First-principles data

revTPSS run on ScGaAl₂O₆ (space group P3̄m1), Cl dopant on an O site (ClO) (next to 1 Al and 3 Ga), 16.7% Cl substitution (remark: doubtful: the moment doesn't fit the electron count, so bands are partly filled on this k-mesh) finished: calculated maximum gap around the Fermi energy = 0.629 eV, calculated HOMO-LUMO energy gap ΔE_HL = 0.000 eV